WMo in #129 by DFT (r2SCAN) → E_form 0.00 eV per atom
CdMoTe2 in #8 by r2SCAN+rVV10 → E_form -0.33 eV per atom
ZrCuIn in P63mc by DFT-LDA → E_form -0.32 eV per atom
TiP-type molybdenum monocarbide by r2SCAN0 → E_form 0.16 eV per atom [measured: MoC (phase not stated): formation enthalpy = -2 kcal/mol, or -0.0434 eV/atom (298 K)]
Cu3MnSe4 in #121 by DFT (r2SCAN) → E_form -0.35 eV per atom
MgCu2Ag in #143 by DFT (r2SCAN) → E_form -0.09 eV per atom
HfMoSi2C4 in P3m1 by DFT (r2SCAN) → E_form -0.02 eV per atom
Sc2ZnS in #166 by DFT (r2SCAN) → E_form -1.18 eV per atom